Simulation summary

[r²SCAN+rVV10] I4/mcm CuAl2(110) on I41md NbAs(001): shortest distance across = 2.60 Å
[r²SCAN+rVV10] C(100) (Fd3̄m) deposited on ZnO(112̄0) (P6₃mc), coincidence cell 4: shortest distance across = 1.24 Å
[r²SCAN+rVV10] SiO₂(100) (P4₁2₁2) deposited on AlAs(110) (F4̄3m): shortest distance across = 1.73 Å
[r²SCAN+rVV10] Mn₂Au(001) (I4/mmm) deposited on FeBO₃(101̄4) (R3̄c): shortest distance across = 1.86 Å, interface dipole = -1.79 eV
[r²SCAN+rVV10] ZrSiS(001) (P4/nmm) deposited on CdP₂(100) (Pna2₁): shortest distance across = 2.83 Å, interface dipole = 0.16 eV
[r²SCAN+rVV10] TaAs₂(101̄) (C2/m) deposited on Lu₂SiO₅(201̄) (C2/c): shortest distance across = 2.27 Å, interface dipole = 0.33 eV
[r²SCAN+rVV10] MoC(101̄0) (P6̄m2) deposited on CuAlO₂(101̄0) (P6₃/mmc): shortest distance across = 2.21 Å, interface dipole = 0.62 eV
[r²SCAN+rVV10] Fm-3m CoSi2(111) on I-42d AgGaS2(110): shortest distance across = 2.27 Å, interface dipole = 0.554 eV
[r²SCAN+rVV10] ZrN(100) (Fm3̄m) deposited on ZnSe(110) (F4̄3m): shortest distance across = 2.74 Å, interface dipole = -2.23 eV
[r²SCAN+rVV10] Lu(101̄1) (P6₃/mmc) deposited on CuAlSe₂(101) (I4̄2d): shortest distance across = 2.60 Å, interface dipole = -0.57 eV
[r²SCAN+rVV10] CoSi₂(111) (Fm3̄m) deposited on NaNO₃(0001) (R3̄c): shortest distance across = 1.59 Å, interface dipole = 0.66 eV
[r²SCAN+rVV10] Mg(0001) (P6₃/mmc) deposited on Bi₂TeO₅(100) (Aem2): shortest distance across = 2.03 Å, interface dipole = 0.696 eV